DFT results

Crystal	Symmetry	Case	Method	Lowest zone-centre optic mode frequency (negative when imaginary) [cm^-1]
AuCuGe$_2$Sr	I-4m2	+0.75% equibiaxial strain in (001)	GGA-PBEsol	17.56